HSE gives O at the As position (OAs) in luzonite-type GaIn3As4 (P-43m, #215) a (0/+) charge transition level above the VBM of 0.58 eV and a (0/+) charge transition level below the CBM of 0.00 eV.

r²SCAN+rVV10 predicts that Cu2Ca3O4Br2 (I4/mmm, #139) has a net spin moment of 0.00 μB per atom.

r²SCAN with HSE06 band edges predicts that the O vacancy (VO) in calcite-type ScBO3 (at the defect's most favorable μ limit) has a charge-state +2 formation energy (EF at the VB maximum) of -4.71 eV, a charge-state +1 formation energy (EF at the VB maximum) of -1.12 eV, a charge-state 0 formation energy (EF at the VB maximum) of 2.48 eV, a charge-state -1 formation energy (EF at the VB maximum) of 8.15 eV, a charge-state -2 formation energy (EF at the VB maximum) of 14.08 eV and a charge-state -3 formation energy (EF at the VB maximum) of 20.45 eV.

HSEsol gives InIr7 (Fm-3m, #225) (remark: doubtful) a N(E) within ~0.2 eV of EF of 0.430 states/eV per atom.

r²SCAN shifted to the HSE06 gap predicts that SnCuAsS4 (Imma, #74) has a theoretical energy difference ΔE (absorption onset minus band gap) of 0.85 eV, a photon energy at which the direct absorption coefficient reaches 10 μm⁻¹ of 2.14 eV, a linear absorption coefficient (direct transitions, 589 nm) of 9.5 per μm and an ideal solar conversion efficiency of a 0.5 micron thick PV cell without phonon-assisted absorption of 9.8 %.

r²SCAN+rVV10 shifted to the HSE06 gap gives SnAg2SrBr6 (R-3, #148) a photon energy at which the direct absorption coefficient reaches 1 μm⁻¹ of 3.74 eV, a theoretical energy difference ΔE (absorption onset minus band gap) of 0.11 eV, a photon energy at which the direct absorption coefficient reaches 10 μm⁻¹ of 3.84 eV, a linear absorption coefficient (direct transitions, 589 nm) of 0.00 per μm and an ideal solar conversion efficiency of a 0.5 micron thick PV cell without phonon-assisted absorption of 0.4 %.

GGA-PBEsol predicts that Sn2ZnCdRb4 (C2/m, #12) has a theoretical width of the largest electronic gap close to EF of 0.258 eV and a theoretical energy gap between occupied and unoccupied states of 0.258 eV.

MS2 gives rhombohedral Ca3SiO5 (+1% [0001] uniaxial strain, lateral dimensions fixed) a theoretical band gap of 3.51 eV.

r²SCAN predicts that Rh6Ni2Mo (C2/m, #12) has a Mo 4d orbital occupancy per atom of 5.1, a centre of gravity of the occupied Mo 4d states with respect to the Fermi energy of -3.32 eV, a Ni 3d orbital occupancy per atom of 8.7, a centre of gravity of the occupied Ni 3d states with respect to the Fermi energy of -1.93 eV, a Rh 4d orbital occupancy per atom of 8.2 and a centre of gravity of the occupied Rh 4d states with respect to the Fermi energy of -3.09 eV.

PET-OMat-S (machine-learned potential) gives tetragonal FeSi2 (under uniaxial strain of +2% in the [001] direction) a lowest ω_opt(Γ) (< 0 if imaginary) of 209.0 1/cm.

PBEsol on HSE06 bands+SOC gives negative charge carriers (e⁻) in 2H-MoSe2 (P63/mmc, #194) an a-axis drift mobility (300 K) of 150 cm²/(V s) and a 300 K charge-carrier drift mobility parallel to the c-axis of 170 cm²/(V s).

HSE predicts that LaAg3Ti4O12 (Im-3) has a theoretical band gap in one spin channel of 2.67 eV.